Co4Si7Sn (P-43m)
functional: DFT-PBEsol
unit cell volume: 159.8 Å³
number of formula units Z: 1
volume per atom: 13.31 Å³

GaIr2Y2 (Immm)
functional: DFT-r2SCAN
cell volume: 201.1 Å³
number of formula units Z: 2

BaGa4O8Sr (P-31m)
functional: MACE-MPA-0 (machine-learned potential)
unit cell volume: 212.4 Å³
number of atoms in the cell: 14
volume per atom: 15.17 Å³

Cs4Ni3PtO8 (Cm)
functional: DFT-r2SCAN
unit cell volume (32 atoms): 722.6 Å³

N2NaPa (R-3m)
functional: DFT-r2SCAN
unit cell volume (hexagonal axes, 12 atoms): 186.7 Å³

Ta5Zn (P-62m)
functional: PET-MAD-S 1.6 (machine-learned potential)
cell volume V: 106.8 Å³
number of atoms in the cell: 6
volume per atom: 17.80 Å³

AgAuLi7N3 (R3m)
functional: DFT-PBE
cell volume (hexagonal axes, 36 atoms): 424.5 Å³
volume per atom: 11.79 Å³

IMgSSbSe (C2/m)
functional: PET-OMat-S (machine-learned potential)
unit cell volume: 542.8 Å³
number of formula units Z: 4
volume per atom: 27.14 Å³

GeSiW (Cmcm)
functional: DFT-PBE
unit cell volume: 174.6 Å³
number of formula units Z: 4
volume per atom: 14.55 Å³

NdScO3 (Pnma)
functional: DFT-r2SCAN
cell volume (20 atoms): 259.2 Å³
volume per atom: 12.96 Å³

Ga2Mo4Ti (Pmm2)
functional: DFT-r2SCAN
unit cell volume: 1061 Å³
number of formula units Z: 10
volume per atom: 15.16 Å³

AcSe2Tl (I41/amd)
functional: r²SCANh
unit cell volume: 539.5 Å³
number of atoms in the cell: 16

SiSn (Fmmm)
functional: PET-OMat-S (machine-learned potential)
volume of the unit cell: 468.1 Å³
number of formula units Z: 8
volume per atom: 29.25 Å³

potassium telluride (K2Te) (Fm-3m)
functional: PBE+D4
volume of the conventional unit cell: 550.2 Å³
number of formula units Z: 4

α-titanium
functional: r²SCAN+rVV10
unit cell volume: 34.34 Å³
number of atoms in the cell: 2
volume per atom: 17.17 Å³

As2In3S (P-3m1)
functional: DFT-PBEsol
cell volume: 132.8 Å³
number of atoms in the cell: 6
volume per atom: 22.14 Å³

Ag2CuInS4 (I-42m)
functional: PET-OMat-S (machine-learned potential)
conventional cell volume: 359.3 Å³
number of atoms in the cell: 16

BaCaO8W2 (I-4)
functional: DFT-PBEsol
unit-cell volume (24 atoms): 351.8 Å³

GeNi2Zn2 (P-3m1)
functional: MACE-MPA-0 (machine-learned potential)
unit-cell volume: 70.24 Å³
number of atoms in the cell: 5

Ba3Sr3SnPb2Ge3 (C2)
functional: HSE12s+SOC
unit cell volume: 837.8 Å³
number of formula units Z: 2

F5H2NTe (P21)
functional: r²SCAN+D4
unit cell volume (18 atoms): 217.6 Å³

CaCd2K2Te4 (C2/m)
functional: r²SCAN+SOC
unit cell volume: 633.0 Å³
number of atoms in the cell: 18

Au3Pd (I4/mmm)
functional: DFT-PBEsol
cell volume V (Z = 2): 130.6 Å³

CrCu2FePd2Pt2 (C222)
functional: DFT-PBEsol
remark: not the ground state
unit-cell volume (Z = 2): 213.3 Å³
volume per atom: 13.33 Å³

BCs3N2 (C2/c)
functional: r²SCAN+rVV10
conventional cell volume: 593.3 Å³
number of formula units Z: 4

black orthorhombic cesium lead iodide
functional: DFT-PBE
unit-cell volume: 969.6 Å³
number of formula units Z: 4

Ni (Fm-3m)
functional: DFT-PBE
unit cell volume (4 atoms): 43.46 Å³

Fe7Pd6Pt (P4/mmm)
functional: SevenNet-l3i5 (machine-learned potential)
unit cell volume: 196.9 Å³
number of formula units Z: 1

Pb6SeTe5 (C2/m)
functional: DFT-r2SCAN
unit cell volume: 815.3 Å³
number of formula units Z: 2

body-centered cubic niobium
functional: DFT-PBEsol
volume of the unit cell (2 atoms): 34.92 Å³
volume per atom: 17.46 Å³

SrRhGeSi2 (I4mm)
functional: HSEsol
unit cell volume (10 atoms): 181.1 Å³
volume per atom: 18.11 Å³

BaI6K2Sn (R3)
functional: DFT-r2SCAN
conventional cell volume (hexagonal axes): 1476 Å³
number of atoms in the cell: 30